Computed values

LDA (VWN) run on CaAg2La [Fm-3m], on the lattice of CaMg2La finished: near-Fermi-level density of states (DOS, window half-width ≈ 0.2 eV) = 0.902 states/eV per atom, Fermi-surface average of vF = 4.002 10⁵ m/s
HSE06 run on D019 Ti3Sn finished: near-Fermi-level density of states (DOS, window half-width ≈ 0.2 eV) = 0.797 states/eV per atom
r²SCAN run on Sc2In2C [#166] finished: near-Fermi-level density of states (DOS, window half-width ≈ 0.2 eV) = 0.451 states/eV per atom
r²SCAN run on Y3ZrRh4 [#123], (001) in-plane biaxial strain of +1% (remark: doubtful: the k-mesh, or the interpolation on it, may be too coarse) finished: near-Fermi-level density of states (DOS, window half-width ≈ 0.2 eV) = 0.524 states/eV per atom
AM05 run on 1T-palladium ditelluride, under +1.5% shear between [0001] and [1-100] finished: near-Fermi-level density of states (DOS, window half-width ≈ 0.2 eV) = 0.504 states/eV per atom, Fermi-surface average of vF = 6.329 10⁵ m/s, strain-induced change in total energy = 0.269 meV atom⁻¹, shear stress τ = 0.326 GPa
r²SCAN run on α-NiS [P63/mmc], -0.75% biaxial strain in the (0001) plane finished: near-Fermi-level density of states (DOS, window half-width ≈ 0.2 eV) = 0.638 states/eV per atom, strain-induced change in total energy = 1.159 meV atom⁻¹, mean in-plane stress σ∥ (positive = tensile) = -1.785 GPa
r²SCAN run on Mn4Fe2PbSi [#115] finished: near-Fermi-level density of states (DOS, window half-width ≈ 0.2 eV) = 0.620 states/eV per atom, spin polarisation in the vicinity of the Fermi level = 1.82 %, largest local spin magnetic moment μ_spin = 3.210 μB
LDA+SOC run on Ga (gallium) [#63], P = 6 GPa finished: near-Fermi-level density of states (DOS, window half-width ≈ 0.2 eV) = 0.333 states/eV per atom, Fermi-surface average of vF = 14.18 10⁵ m/s
r2SCAN+SOC run on LaRh2Pt3 [#65] finished: near-Fermi-level density of states (DOS, window half-width ≈ 0.2 eV) = 0.685 states/eV per atom
HSE06 run on Ba2Pt2Pd2P3 [#119], constrained to the Ca2Pt2Pd2P3 lattice finished: near-Fermi-level density of states (DOS, window half-width ≈ 0.2 eV) = 0.282 states/eV per atom
r2SCAN+rVV10 run on NbWSe4 [Cm] finished: near-Fermi-level density of states (DOS, window half-width ≈ 0.2 eV) = 0.424 states/eV per atom
PBEsol run on YZrCu2Ga2 [#187] finished: near-Fermi-level density of states (DOS, window half-width ≈ 0.2 eV) = 0.752 states/eV per atom, arithmetic mean of the Voigt and Reuss shear moduli = 58.24 GPa, polycrystalline Young's modulus (Hill) = 147.6 GPa, elastic modulus C11 = 210.9 GPa, elastic modulus C12 = 63.93 GPa, elastic modulus C13 = 75.16 GPa
LDA run on Ag3BiS4 [#12], constrained to the Ag3BiSe4 lattice finished: near-Fermi-level density of states (DOS, window half-width ≈ 0.2 eV) = 0.371 states/eV per atom
r²SCAN run on Ca2CoPt3 [#166] (remark: not the ground state) finished: near-Fermi-level density of states (DOS, window half-width ≈ 0.2 eV) = 0.489 states/eV per atom, spin polarisation in the vicinity of the Fermi level = -0.89 %, largest local spin magnetic moment μ_spin = 1.926 μB
PBEsol run on Ir2Cu3Al3 [P3m1] finished: near-Fermi-level density of states (DOS, window half-width ≈ 0.2 eV) = 0.338 states/eV per atom, arithmetic mean of the Voigt and Reuss shear moduli = 42.39 GPa, polycrystalline Young's modulus (Hill) = 117.1 GPa, elastic modulus C11 = 269.6 GPa, elastic modulus C12 = 140.0 GPa, elastic modulus C13 = 89.98 GPa
LDA run on Y2PdAg [#123], (110) in-plane biaxial strain of -1% (remark: doubtful) finished: near-Fermi-level density of states (DOS, window half-width ≈ 0.2 eV) = 0.781 states/eV per atom, Fermi-surface average of vF = 4.630 10⁵ m/s
rev-vdW-DF2 run on SnHfReS6 [P3m1] finished: near-Fermi-level density of states (DOS, window half-width ≈ 0.2 eV) = 0.294 states/eV per atom, spin polarisation in the vicinity of the Fermi level = 59.79 %, largest local spin magnetic moment μ_spin = 0.782 μB
PBEsol run on bcc potassium, (001) biaxial strain, ε∥ = +2%, ε⊥ = 0 finished: near-Fermi-level density of states (DOS, window half-width ≈ 0.2 eV) = 0.753 states/eV per atom, Fermi-surface average of vF = 8.257 10⁵ m/s, directionally averaged bare plasma frequency = 4.163 eV, free-carrier plasma energy in the ab plane = 4.165 eV, bare c-axis plasma frequency ωp,c = 4.159 eV, mean ρ0 × λ over crystal directions = 22.36 10⁻¹⁶ Ω m² [experiment: unstrained K (Im-3m): plasma energy 3.9 eV; unstrained K (bcc, Im-3m): plasma energy 3.72 eV (optical)]
HSE06 run on RuPt5 [#65] finished: near-Fermi-level density of states (DOS, window half-width ≈ 0.2 eV) = 1.114 states/eV per atom
PBEsol run on Ni3S2 [R32], (0001) surface, 9.3 Å film finished: near-Fermi-level density of states (DOS, window half-width ≈ 0.2 eV) = 0.873 states/eV per atom
mBEEF run on Co3Ni4 [#12] finished: near-Fermi-level density of states (DOS, window half-width ≈ 0.2 eV) = 0.747 states/eV per atom, spin polarisation in the vicinity of the Fermi level = -61.73 %, largest local spin magnetic moment μ_spin = 1.965 μB
LAK run on TiNi2Al [#225], (001) in-plane biaxial strain of -0.8% finished: near-Fermi-level density of states (DOS, window half-width ≈ 0.2 eV) = 0.825 states/eV per atom, Fermi-surface average of vF = 3.042 10⁵ m/s, strain-induced change in total energy = 0.804 meV atom⁻¹, mean in-plane stress σ∥ (positive = tensile) = -1.374 GPa
r²SCAN run on VFeCoGa [#216], uniaxial strain ε = +1.6% along [001] (remark: doubtful) finished: near-Fermi-level density of states (DOS, window half-width ≈ 0.2 eV) = 0.619 states/eV per atom, Fermi-surface average of vF = 1.987 10⁵ m/s, spin polarisation in the vicinity of the Fermi level = 57.50 %, largest local spin magnetic moment μ_spin = 1.146 μB, strain-induced change in total energy = 1.097 meV atom⁻¹, axial stress under uniaxial loading (tensile positive) = 1.777 GPa
r²SCAN run on Pb3GeO [#221] (remark: doubtful) finished: near-Fermi-level density of states (DOS, window half-width ≈ 0.2 eV) = 0.245 states/eV per atom